Calculated properties

crystal  space group  method  wavelength of the dip in R(λ) [nm]  reflectance at the dip minimum [%]
HoAu2  I4/mmm  r2SCAN  450  39
Y-Pt-Au compound YPtAu  Cmcm  r2SCAN  630  43
NaZnSb (sodium zinc antimonide)  P4/nmm  r2SCAN  420  45
BaRuZnP  P4/nmm  r2SCAN  440  34
La<sub>4</sub>Rh<sub>7</sub>As<sub>6</sub> (lanthanum rhodium arsenide)  Im-3m  r2SCAN  460  36
Ba-Rh-Sn compound BaRh<sub>2</sub>Sn<sub>2</sub>  P4/nmm  r2SCAN  660  52
La-Mg-Sn compound LaMg<sub>4</sub>Sn<sub>2</sub>  P4<sub>2</sub>/mnm  r2SCAN  520  54
NbPd<sub>5</sub>As (niobium palladium arsenide)  P4/mmm  r2SCAN  420  54
Mg-Ag-Ga compound Mg<sub>5</sub>AgGa<sub>6</sub>  Immm  r2SCAN  660  68
Y-Ru-Sn compound Y<sub>5</sub>Ru<sub>4</sub>Sn  P4/mmm  r2SCAN  460  42
TlInS (thallium indium sulfide)  P2<sub>1</sub>/m  r2SCAN+rVV10  470  38
Zr-Al compound Zr<sub>3</sub>Al  Pm-3n  r2SCAN  530  58
Mn-Pd-Al compound MnPdAl<sub>2</sub>  P4/mmm  r2SCAN  610  37
BiCrSe<sub>2</sub> (bismuth chromium selenide)  R-3m  r2SCAN+rVV10  650  42
antifluorite Rh<sub>2</sub>P  -  r2SCAN  530  48
Hf-Nb-Ga compound Hf<sub>2</sub>NbGa  P4/mmm  r2SCAN  560  47